First-principles data

PBEsol predicts that tetragonal AgCuAl4 (#123) has a unit cell volume of 104.4 Å³ and a number of formula units Z of 1.
PET-OMat-S (machine-learned potential) gives tetragonal MnFeNi (#107) a unit cell volume of 67.71 Å³ and a number of formula units Z of 2.
PBE predicts that MoGePt (I4mm) has a volume of the conventional unit cell (6 atoms) of 95.77 Å³.
HSE06 gives Cs2TeI6 (Fm-3m) a cell volume V (36 atoms) of 1721 Å³.